formula & space group & method & cell volume [Å³] & number of atoms in the cell & volume per atom [Å³] \\
\hline
tetragonal AgMgP & P4/nmm, tetragonal & LDA & 100.8 & 6 & 16.80 \\